Computed values

Formula, Space group, Theory, Volume [Å³ per atom]
Al₂C₂Cr₃Mo, "P3m1, #156", DFT (LDA), 11.2
STeY₂, "P6₃/mmc, #194", DFT (LDA), 23.2